First-principles data

cubic TlCu₃O₄ (Fm-3m, no. 225) / r²SCAN+U / E(trial's own order) − E(lowest order found, collinear or not) 0.0 meV per magnetic atom / energy lowering due to spin noncollinearity with the structure frozen 0.0 meV per magnetic atom / noncollinear (NCL) energy gain ΔE vs. the lowest collinear (CL) state 0.0 meV per magnetic atom / noncoplanar stabilization energy relative to the most stable coplanar or collinear spin configuration 0.0 meV per magnetic atom / energy gain of the most stable spin configuration, collinear or otherwise, over ferromagnetic alignment 67 meV per magnetic atom / μ₀M (noncollinearity allowed) 0.00 T
rhombohedral Cu₄V₃O₈ (R3, no. 146) / r²SCAN+U / E(trial's own order) − E(lowest order found, collinear or not) 0.0 meV per magnetic atom / energy lowering due to spin noncollinearity with the structure frozen 0.0 meV per magnetic atom / noncollinear (NCL) energy gain ΔE vs. the lowest collinear (CL) state 0.0 meV per magnetic atom / noncoplanar stabilization energy relative to the most stable coplanar or collinear spin configuration 0.0 meV per magnetic atom / energy gain of the most stable spin configuration, collinear or otherwise, over ferromagnetic alignment 0.0 meV per magnetic atom / μ₀M (noncollinearity allowed) 0.21 T